Computed values

DFT (PBE) run on UNSe (P4/nmm) finished: magnetic moment per atom = 0.33 μB/atom
DFT (PBEsol) run on InNaSe2 (R-3m), (0001) in-plane biaxial strain of +2.4% finished: out-of-plane strain ε⊥ for the (0001) orientation = -1.790 %